Calculated properties

1. Si4CGe3 (space group Cm): GFN1-xTB (tight binding) unit cell volume (16 atoms) 313.2 Å³, volume per atom 19.58 Å³
2. sulvanite-type TaCu3S4 (space group P-43m): PBEsol unit cell volume 161.7 Å³, number of formula units Z 1
3. FeAg2O3 (space group C2): r2SCAN unit cell volume 306.7 Å³, number of atoms in the cell 24
4. Mo3Sc2Si3 (space group I4/m): r2SCAN+rVV10 unit cell volume 499.5 Å³, number of formula units Z 4